## Sc2Ni2Be (C2/c)
r2SCAN results
volume of the conventional unit cell: 292.8 Å³
number of formula units Z: 4

## Ti4Ni3Zn (R-3m)
r2SCAN results
unit cell volume (hexagonal axes, 24 atoms): 332.9 Å³

## Mg3Cd4S7 (P63)
r2SCAN results
unit cell volume: 674.8 Å³
number of formula units Z: 2

## Ti6Al2C (Fm-3m)
SevenNet-l3i5 (machine-learned potential) results
conventional cell volume (36 atoms): 566.2 Å³
volume per atom: 15.73 Å³

## Al2CO (R3m)
PBEsol results
conventional cell volume (hexagonal axes, 12 atoms): 136.7 Å³

## La3Nb2P2N4 (I4/mmm)
r2SCAN results
unit cell volume: 382.6 Å³
number of atoms in the cell: 22

## Pt2SnSi (Pmn21)
rev-vdW-DF2 results
unit cell volume: 143.1 Å³
number of formula units Z: 2

## NiMnO3 (P6322)
r2SCAN results
cell volume V: 195.0 Å³
number of atoms in the cell: 20